Calculations on Nb3 O5 in Cc, no. 9 with r²SCAN yield a K/G of 2.21, a longitudinal elastic wave velocity (v_l) of 6.52 km/s, a S-wave velocity V_S of 3.46 km/s, an average elastic wave velocity v_m of 3.87 km/s, a Debye temperature (Θ_D) of 505 K and an amorphous limit of the lattice thermal conductivity of 1.4 W/m-K.
Calculations on Au1 Yb1 in Pnma, no. 62 with r²SCAN (remark: metallic, and in good metals electrons carry most of the heat) yield a K/G of 2.62, a longitudinal elastic wave velocity (v_l) of 2.82 km/s, a S-wave velocity V_S of 1.42 km/s, an average elastic wave velocity v_m of 1.59 km/s, a Debye temperature (Θ_D) of 164 K and an amorphous limit of the lattice thermal conductivity of 0.38 W/m-K.
Calculations on O1 Ti3 in P312, no. 149 with r²SCAN (remark: metallic, and in good metals electrons carry most of the heat) yield a K/G of 2.21, a longitudinal elastic wave velocity (v_l) of 7.38 km/s, a S-wave velocity V_S of 3.92 km/s, an average elastic wave velocity v_m of 4.38 km/s, a Debye temperature (Θ_D) of 548 K and an amorphous limit of the lattice thermal conductivity of 1.5 W/m-K.
Calculations on InO in I4/mmm with r²SCAN yield a K/G of 3.52, a longitudinal elastic wave velocity (v_l) of 4.72 km/s, a S-wave velocity V_S of 2.14 km/s, an average elastic wave velocity v_m of 2.42 km/s, a Debye temperature (Θ_D) of 273 K and an amorphous limit of the lattice thermal conductivity of 0.72 W/m-K.
Calculations on S3 Sb1 Ti1 in Pnma, no. 62 with r2SCAN+rVV10 yield a K/G of 1.48, a longitudinal elastic wave velocity (v_l) of 4.26 km/s, a S-wave velocity V_S of 2.54 km/s, an average elastic wave velocity v_m of 2.81 km/s, a Debye temperature (Θ_D) of 302 K and an amorphous limit of the lattice thermal conductivity of 0.68 W/m-K.
Calculations on LiSm2OsO6 in P21/c with r²SCAN yield a K/G of 2.07, a longitudinal elastic wave velocity (v_l) of 5.10 km/s, a S-wave velocity V_S of 2.77 km/s, an average elastic wave velocity v_m of 3.09 km/s, a Debye temperature (Θ_D) of 404 K and an amorphous limit of the lattice thermal conductivity of 1.1 W/m-K.
Calculations on Ba1 In6 La2 in P6/mmm, no. 191 with r²SCAN (remark: metallic, and in good metals electrons carry most of the heat) yield a K/G of 1.57, a longitudinal elastic wave velocity (v_l) of 3.52 km/s, a S-wave velocity V_S of 2.06 km/s, an average elastic wave velocity v_m of 2.29 km/s, a Debye temperature (Θ_D) of 220 K and an amorphous limit of the lattice thermal conductivity of 0.44 W/m-K.
With r²SCAN, we obtain for As2 Ba1 Ir1 Rh1 in I-4m2, no. 119 (remark: metallic, and in good metals electrons carry most of the heat) a K/G of 1.96, a longitudinal elastic wave velocity (v_l) of 4.11 km/s, a S-wave velocity V_S of 2.27 km/s, an average elastic wave velocity v_m of 2.53 km/s, a Debye temperature (Θ_D) of 271 K and an amorphous limit of the lattice thermal conductivity of 0.62 W/m-K.
Calculations on C10H6Cl6HgN2 in P-4b2, no. 117 with r2SCAN+rVV10 yield a K/G of 4.03, a longitudinal elastic wave velocity (v_l) of 2.71 km/s, a S-wave velocity V_S of 1.17 km/s, an average elastic wave velocity v_m of 1.32 km/s, a Debye temperature (Θ_D) of 160 K and an amorphous limit of the lattice thermal conductivity of 0.47 W/m-K.
Calculations on verneite (Na2Ca3Al2F14) with r²SCAN yield a K/G of 2.13, a longitudinal elastic wave velocity (v_l) of 5.77 km/s, a S-wave velocity V_S of 3.10 km/s, an average elastic wave velocity v_m of 3.46 km/s, a Debye temperature (Θ_D) of 443 K and an amorphous limit of the lattice thermal conductivity of 1.2 W/m-K.
With r²SCAN, we obtain for Al1 Ca2 Zn3 in P63/mmc, no. 194 (remark: metallic, and in good metals electrons carry most of the heat) a K/G of 1.28, a longitudinal elastic wave velocity (v_l) of 5.22 km/s, a S-wave velocity V_S of 3.23 km/s, an average elastic wave velocity v_m of 3.56 km/s, a Debye temperature (Θ_D) of 391 K and an amorphous limit of the lattice thermal conductivity of 0.89 W/m-K.
With r²SCAN, we obtain for In1 Ir3 Ti2 in P4/mmm, no. 123 (remark: metallic, and in good metals electrons carry most of the heat) a K/G of 2.36, a longitudinal elastic wave velocity (v_l) of 4.87 km/s, a S-wave velocity V_S of 2.53 km/s, an average elastic wave velocity v_m of 2.84 km/s, a Debye temperature (Θ_D) of 338 K and an amorphous limit of the lattice thermal conductivity of 0.89 W/m-K.
With r²SCAN, we obtain for Sc4RhIn in F-43m (remark: metallic, and in good metals electrons carry most of the heat) a K/G of 2.17, a longitudinal elastic wave velocity (v_l) of 5.07 km/s, a S-wave velocity V_S of 2.71 km/s, an average elastic wave velocity v_m of 3.03 km/s, a Debye temperature (Θ_D) of 323 K and an amorphous limit of the lattice thermal conductivity of 0.75 W/m-K.
With r²SCAN, we obtain for Al1 N1 O1 Zn1 in Pmc21, no. 26 a K/G of 2.23, a longitudinal elastic wave velocity (v_l) of 7.52 km/s, a S-wave velocity V_S of 3.98 km/s, an average elastic wave velocity v_m of 4.45 km/s, a Debye temperature (Θ_D) of 594 K and an amorphous limit of the lattice thermal conductivity of 1.7 W/m-K.
With r²SCAN, we obtain for La2 Mg1 O12 Ru3 Sr2 in P1, no. 1 a K/G of 2.20, a longitudinal elastic wave velocity (v_l) of 6.44 km/s, a S-wave velocity V_S of 3.43 km/s, an average elastic wave velocity v_m of 3.83 km/s, a Debye temperature (Θ_D) of 494 K and an amorphous limit of the lattice thermal conductivity of 1.4 W/m-K.
With r²SCAN, we obtain for Cu2 Ni1 in C2/m, no. 12 (remark: metallic, and in good metals electrons carry most of the heat) a K/G of 2.77, a longitudinal elastic wave velocity (v_l) of 5.38 km/s, a S-wave velocity V_S of 2.66 km/s, an average elastic wave velocity v_m of 2.98 km/s, a Debye temperature (Θ_D) of 398 K and an amorphous limit of the lattice thermal conductivity of 1.2 W/m-K.